r2SCAN+rVV10 run on 2H-MoSSe finished: volume of the unit cell (Z = 2) = 114.1 Å³, volume per atom = 19.02 Å³
PBEsol run on palladous sulfate (space group C2/c) finished: volume of the unit cell (24 atoms) = 345.0 Å³
MS2 run on AuInNa₂P₂ (space group P-4m2) finished: unit cell volume (Z = 1) = 124.7 Å³
r2SCAN+U+rVV10 run on ordered Rb₀.₅Na₀.₅MnO₂ (space group C2/m) finished: unit-cell volume (16 atoms) = 195.4 Å³, volume per atom = 12.21 Å³